At the HSE06 level, Cu2MgSnS4 [I-42m] shows a calculated band gap of 1.48 eV. As measured, Cu2MgSnS4 (I-42m) has a band gap of 1.6 eV.
At the r2SCAN level, GeOsRe3Tc5 [#31] shows a volume of 14.3 Å³/atom.
According to HSE06+SOC, hole transport in O7SeTe2 [#31] has a Seebeck coefficient at 900 K (doping 1e+18 per cm³) of 705 μV/K, a Seebeck coefficient at 900 K (doping 1e+19 per cm³) of 507 μV/K, a Seebeck coefficient at 900 K (doping 1e+20 per cm³) of 310 μV/K and a Seebeck coefficient at 900 K (doping 1e+21 per cm³) of 122 μV/K.
At the r2SCAN+rVV10 level, Mg(HSeO3)2·4H2O [#15] shows an electron effective mass of 3.80 m_e.
According to HSE06, C16H12Br2CuN8 [#2] has a calculated band gap of 2.90 eV.
According to r2SCAN+rVV10, a film of Nb5B6(010) (Cmmm) on CsAuCl3(001) (I4/mmm) (remark: this method failed a lab check: work of separation) has a work of separation of 2.76 J/m².
At the r2SCAN level, AgTiZr4 [#123] shows a field gradient Vzz (Ti) of 1.95 ×10²¹ V/m², a field gradient's asymmetry (Ti) of 0.00, a quadrupole coupling size (Ti) of 11.6 MHz, a highest NQR line (Ti) of 2.49 MHz, a field gradient Vzz (Ag) of -6.15 ×10²¹ V/m² and a field gradient's asymmetry (Ag) of 0.00.
According to HSE06+D3(BJ), Al4S3Te [#8] has a shear modulus (Hill average) of 18.88 GPa, a Young's modulus (Hill average) of 47.90 GPa, a highest zone-centre vibration of the computed cell of 496.5 cm⁻¹, an energy of mixing from AlTe and AlS in the P-3m1 structure of 45.78 meV/atom and a Poisson's ratio (Hill average) of 0.269.